Simulation summary

* ScGeSbTe₄ (P2₁/m): r2SCAN+rVV10 lattice thermal conductivity along the a axis at 300 K from the Boltzmann transport equation with r2SCAN 3.02 W m-1 K-1, κ_L along b at 300 K (r2SCAN, phonon BTE) 3.41 W m-1 K-1, lattice thermal conductivity along the c axis at 300 K (BTE, r2SCAN) 0.73 W m-1 K-1, κ-weighted median phonon MFP (r2SCAN, BTE, 300 K) 23.8 nm, r2SCAN-BTE orientationally averaged lattice thermal conductivity at 300 K in the isotopically pure limit 2.40 W m-1 K-1, four-phonon scattering rate of heat-carrying phonons normalized to their total rate at 300 K (Boltzmann equation, r2SCAN functional) 8.0 %